Calculated properties

Q: What does PBE+U give for GeMn3NiO7 (space group P63) (remark: another spin order may be lower)?
A: The magnetic moment is 15.0 μB/formula unit.

Q: What does r²SCAN give for monoclinic sodium palladium oxide (NaPdO₂) (space group C2/m, no. 12)?
A: The magnetic moment is 0.00 μB/formula unit.

Task: estimate the rev-vdW-DF2 result for VMoSe4 (space group P-6m2).
Answer: magnetic moment 0.86 μB/formula unit

Task: estimate the r²SCAN result for tetragonal Ba₂Cu₂InO₇Y (space group P4/mmm, no. 123).
Answer: magnetic moment 0.00 μB/formula unit

Task: estimate the r2SCAN+U result for NH4FeMo2O8 (space group Pnma).
Answer: magnetic moment 0.00 μB/formula unit

Q: What does r²SCAN give for Nb2V3Si3 (space group Ibam)?
A: The magnetic moment is 0.00 μB/formula unit.

Task: estimate the r²SCAN result for rhombohedral indium zirconium sulfide (InZrS₂) (space group R3m, no. 160).
Answer: magnetic moment 0.00 μB/formula unit

Task: estimate the rev-vdW-DF2 result for cubic Ag₆In₁₂IrLi₄Pd₈Rh (space group F4̄3m, no. 216).
Answer: magnetic moment 0.00 μB/formula unit

Q: What does r²SCAN give for CaY2ZrO6 (space group R3)?
A: The magnetic moment is 0.00 μB/formula unit.

Task: estimate the r²SCAN result for orthorhombic Co₅Ga intermetallic (space group Cmmm, no. 65).
Answer: magnetic moment 9.07 μB/formula unit

Q: What does LDA give for tetragonal nickel iron selenide (NiFeSe₂) (space group P4̄m2, no. 115) (remark: not the ground state)?
A: The magnetic moment is 0.76 μB/formula unit.

Q: What does r²SCAN give for cubic Ni₆O₁₂PSb (space group F4̄3m, no. 216) (remark: another spin order may be lower)?
A: The magnetic moment is 10.0 μB/formula unit.

Task: estimate the GGA-PBE result for WTe2 (space group Pmn21).
Answer: magnetic moment 0.00 μB/formula unit

Task: estimate the r²SCAN result for tetragonal manganese zinc arsenide (Mn₂ZnAs₂) (space group P4₂/nmc, no. 137).
Answer: magnetic moment 0.00 μB/formula unit

Task: estimate the r²SCAN result for SrPb2CdO6 (space group R3).
Answer: magnetic moment 0.00 μB/formula unit

Q: What does r²SCAN give for cubic MnFeSn₂ intermetallic (space group Fm3̄m, no. 225) (remark: another spin order may be lower)?
A: The magnetic moment is 6.56 μB/formula unit.

Task: estimate the GGA-PBEsol result for trigonal magnesium cobalt oxide (MgCo₂O₃) (space group P3m1, no. 156) (remark: another spin order may be lower).
Answer: magnetic moment 5.73 μB/formula unit

Q: What does r²SCAN give for orthorhombic CoOs intermetallic (space group Pmma, no. 51)?
A: The magnetic moment is 0.00 μB/formula unit.

Task: estimate the r²SCAN result for rhombohedral LuHfFe₃Co intermetallic (space group R3m, no. 160).
Answer: magnetic moment 7.06 μB/formula unit

Task: estimate the r²SCAN result for cubic UMn intermetallic (space group Fd3̄m, no. 227).
Answer: magnetic moment 0.99 μB/formula unit

Q: What does r2SCAN+D4 give for GeSi3As (space group P-3m1)?
A: The magnetic moment is 0.00 μB/formula unit.

Q: What does r2SCAN+rVV10 give for orthorhombic chromium sulfide (CrS) (space group Cmcm, no. 63) (remark: the magnetic order is undecided)?
A: The magnetic moment is 0.00 μB/formula unit.

Q: What does HSE06 give for triclinic BeIn₈P₈S₈Zn₇ (space group P1, no. 1)?
A: The magnetic moment is 0.00 μB/formula unit.

Task: estimate the GGA-PBE result for Sn2FeTaO6 (space group Fm-3m) (remark: not the ground state).
Answer: magnetic moment 4.97 μB/formula unit

Task: estimate the HSE06+D3 result for tetragonal CdGe₂P₄Zn (space group I4̄, no. 82).
Answer: magnetic moment 0.00 μB/formula unit

Task: estimate the GGA-PBEsol result for L12 TiCo3 (space group Pm-3m) (remark: doubtful: the cell isn't fully relaxed).
Answer: magnetic moment 0.79 μB/formula unit

Task: estimate the r2SCAN+U result for cubic Ca₃FeO₁₂ScSi₃ (space group Ia3̄, no. 206).
Answer: magnetic moment 0.00 μB/formula unit

Task: estimate the HSEsol result for triclinic lead cadmium zinc telluride (PbCd₃Zn₈Te₁₂) (space group P1, no. 1).
Answer: magnetic moment 0.00 μB/formula unit

Q: What does GGA-PBEsol give for TlFeBr3 (space group Pnma) (remark: other calculations of this phase find no net moment)?
A: The magnetic moment is 4.0 μB/formula unit.

Q: What does r²SCAN give for orthorhombic Cs₄GaAlBi₄ intermetallic (space group Pnma, no. 62)?
A: The magnetic moment is 0.00 μB/formula unit.

Task: estimate the r²SCAN result for tetragonal Mn₃Fe₂Ga₂ intermetallic (space group I4/mmm, no. 139).
Answer: magnetic moment 0.00 μB/formula unit

Task: estimate the r2SCAN+D4 result for triclinic vanadium tungsten oxide (V₂W₃O₁₄) (space group P1, no. 1).
Answer: magnetic moment 0.00 μB/formula unit